Calculated properties

Calculations on SrAu2Si2 (I4/mmm) with r²SCAN yield a colour CIELAB (L*) of 81, a colour CIELAB (a*) of 2, a colour CIELAB (b*) of 1 and a colour CIELAB (C*) of 2.

With r²SCAN, we obtain for Hf5ZrRu6 (Cmmm) a colour CIELAB (L*) of 76, a colour CIELAB (a*) of 1, a colour CIELAB (b*) of 4 and a colour CIELAB (C*) of 4.

Calculations on Nb2Co3Ga (P6_3/mmc) with r²SCAN yield a colour CIELAB (L*) of 81, a colour CIELAB (a*) of 0.00, a colour CIELAB (b*) of 2 and a colour CIELAB (C*) of 2.

Calculations on Ca2AgGa (Amm2) with r²SCAN yield a colour CIELAB (L*) of 79, a colour CIELAB (a*) of 2, a colour CIELAB (b*) of 1 and a colour CIELAB (C*) of 2.

With r²SCAN, we obtain for TiRhPtAl (I-4m2) a colour CIELAB (L*) of 78, a colour CIELAB (a*) of 0.00, a colour CIELAB (b*) of 2 and a colour CIELAB (C*) of 2.

Calculations on V6WAl (Pm-3) with r²SCAN yield a colour CIELAB (L*) of 82, a colour CIELAB (a*) of 2, a colour CIELAB (b*) of 4 and a colour CIELAB (C*) of 4.

Calculations on Sc2CuAgSn2 (P3m1) with r²SCAN yield a colour CIELAB (L*) of 78, a colour CIELAB (a*) of 3, a colour CIELAB (b*) of 5 and a colour CIELAB (C*) of 6.

With r²SCAN, we obtain for BaRhGe3 (I4mm) a colour CIELAB (L*) of 72, a colour CIELAB (a*) of 12 and a colour CIELAB (C*) of 12.

With r²SCAN, we obtain for CeCu2In (Fm-3m) a colour CIELAB (L*) of 69, a colour CIELAB (a*) of 9, a colour CIELAB (b*) of 3 and a colour CIELAB (C*) of 9.

Calculations on Hf3Cu4Ge4 (Immm) with r²SCAN yield a colour CIELAB (L*) of 75, a colour CIELAB (a*) of -1, a colour CIELAB (b*) of -2 and a colour CIELAB (C*) of 3.

With r²SCAN, we obtain for HfZr5 (Cmmm) a colour CIELAB (L*) of 79, a colour CIELAB (a*) of 2, a colour CIELAB (b*) of 3 and a colour CIELAB (C*) of 3.

With r2SCAN+rVV10, we obtain for Y6InSe5 (C2/m) a colour CIELAB (L*) of 69, a colour CIELAB (a*) of 0.00, a colour CIELAB (b*) of 4 and a colour CIELAB (C*) of 4.

With r²SCAN, we obtain for AgGa3Al2 (C2/m) a colour CIELAB (L*) of 94, a colour CIELAB (a*) of 0.00, a colour CIELAB (b*) of 0.00 and a colour CIELAB (C*) of 0.00.

With r²SCAN, we obtain for LaNi2Ge (R-3m) a colour CIELAB (L*) of 77, a colour CIELAB (a*) of 2, a colour CIELAB (b*) of 5 and a colour CIELAB (C*) of 6.

Calculations on Ba2LaSe3 (P-3m1) with r2SCAN+rVV10 yield a colour CIELAB (L*) of 34, a colour CIELAB (a*) of 3, a colour CIELAB (b*) of -20 and a colour CIELAB (C*) of 20.

Calculations on La6As2P3Te (C2/m) with r2SCAN+rVV10 yield a colour CIELAB (L*) of 63, a colour CIELAB (a*) of 2, a colour CIELAB (b*) of -1 and a colour CIELAB (C*) of 3.